Q: What does DFT-r2SCAN give for Eu2Zn2P3 [C2/m, #12]?
A: The real permittivity ε′ at 633 nm is 12 and the ε2 at 633 nm is 4.9.

Q: What does DFT-r2SCAN give for Sc2Rh2O7 [Fd-3m, #227]?
A: The real permittivity ε′ at 633 nm is 6.3 and the ε2 at 633 nm is 0.45.

Q: What does DFT-r2SCAN give for Ca2LaPt2 [P21/m, #11]?
A: The real permittivity ε′ at 633 nm is -2.6 and the ε2 at 633 nm is 11.

Q: What does DFT-r2SCAN give for Ti5Rh2In4 [Pbam, #55]?
A: The real permittivity ε′ at 633 nm is 0.87 and the ε2 at 633 nm is 22.